DFT results

Al3BN2As2 (Cm, #8); PET-MAD-S 1.6 (machine-learned potential); unit-cell volume: 223.5 Å³; number of formula units Z: 2
SrTiZn6Ge3 (P-6, #174); GGA-PBEsol; unit-cell volume: 188.9 Å³; number of atoms in the cell: 11
Y3Pt12Zn (P4/mmm, #123); r²SCAN; unit-cell volume: 265.4 Å³; number of formula units Z: 1; volume per atom: 16.59 Å³
Cu3Pd4O12 (Im-3); r²SCAN; unit-cell volume (38 atoms): 402.0 Å³
Cu2NiAlS4 (Pc, #7); r²SCAN; unit-cell volume: 286.1 Å³; number of atoms in the cell: 16
Cu3I2Cl (Cc); HSE06+D3; unit-cell volume (Z = 4): 572.9 Å³
RbLiSO4 (F-43m, #216); r²SCAN; unit-cell volume (28 atoms): 452.7 Å³; volume per atom: 16.17 Å³
Be2Zn4Se2Te3S (Cm, #8); r²SCAN; unit-cell volume: 553.1 Å³; number of atoms in the cell: 24; volume per atom: 23.05 Å³
Cs2SbBr6 (Fm-3m, #225); r2SCAN+rVV10; unit-cell volume (36 atoms): 1253 Å³
Po3AsP (P2/c, #13); r2SCAN+D3(BJ); unit-cell volume (Z = 4): 589.8 Å³
Dy4Ir7Sn6 (I4mm, #107); r²SCAN; unit-cell volume: 692.2 Å³; number of atoms in the cell: 34; volume per atom: 20.36 Å³
HfTiRh6 (P4/mmm, #123); r2SCAN+SOC; unit-cell volume (8 atoms): 115.9 Å³
Li6NBr3 (C2/m, #12); DFT-LDA; unit-cell volume (Z = 2): 339.4 Å³; volume per atom: 16.97 Å³
Cd2SeS (P-4m2, #115); Stillinger-Weber (force field); unit-cell volume: 104.9 Å³; number of formula units Z: 1
TlKS (Pnma, #62); GGA-PBEsol; unit-cell volume: 351.8 Å³; number of formula units Z: 4
GeSn4S7Se3 (P3m1, #156); rev-vdW-DF2; unit-cell volume: 349.6 Å³; number of formula units Z: 1